First-principles data

## Mn2IrSi in F-43m, cubic
r2SCAN + spin-orbit coupling results
magnetic anisotropy constant: 17.3 MJ/m³
magnetic anisotropy energy: 2.9 meV per magnetic atom